Simulation summary

formula, symmetry, system, functional, remark, result
ZrGe/H-terminated diamond(100), -, -, r²SCAN with HSE06 band edges, this method failed its lab check, n-SBH 4.68 eV; p-SBH 0.62 eV
Cs₂NaAsBrCl₅, "I4mm, no. 107", -, r²SCAN+D3(BJ), doubtful: it includes the strain energy of another functional's geometry, formation enthalpy -1.73 eV/atom
Bi3(TeO6)(BO3), P63, -, DFT (r2SCAN), -, Vzz at the Bi nucleus -31.4 ×10²¹ V/m²; η of the EFG at Bi 0.23; Bi quadrupolar coupling constant CQ (absolute value) 320 MHz; max. NQR freq. (Bi) 53.2 MHz; Vzz at the B nucleus 3.08 ×10²¹ V/m²; η of the EFG at B 0.00
Ti₂VSi₃, "Amm2, no. 38", at p = 12 GPa, DFT-PBEsol, -, wavenumber of the lowest-lying optical phonon at the Brillouin zone centre (negative if imaginary) 167.4 1/cm
Ba₉Sc₂Si₆O₂₄, "R-3, no. 148", -, DFT (r2SCAN), -, Vzz at the Sc nucleus -0.24 ×10²¹ V/m²; η of the EFG at Sc 0.00; Sc quadrupolar coupling constant CQ (absolute value) 1.30 MHz; max. NQR freq. (Sc) 0.278 MHz; Vzz at the Si nucleus -3.19 ×10²¹ V/m²; η of the EFG at Si 0.45
LiNiRhSb, P4/nmm, "(100) surface, no spin", DFT-PBEsol, -, surface formation energy 1.16 J/m2
Pd8Pt2In, C2/m, -, DFT (r2SCAN), -, interband imaginary permittivity ε″ at 0.5 eV 144; interband imaginary permittivity ε″ at 0.75 eV 81; interband imaginary permittivity ε″ at 1 eV 55; interband imaginary permittivity ε″ at 1.25 eV 39; interband imaginary permittivity ε″ at 1.5 eV 29; interband imaginary permittivity ε″ at 2 eV 18
C₇H₄FeN₂O₆, "Pna2₁, no. 33", -, r²SCAN+rVV10 shifted to the HSE06 gap, -, calculated offset of the absorption onset above the band gap 0.00 eV; direct-transition absorption onset at α = 10 × 10⁴ cm⁻¹ 1.82 eV; α at 589 nm (direct transitions only) 14 per μm; η_max of an ideal 0.5 μm thick solar cell (direct transitions only) 19.6 %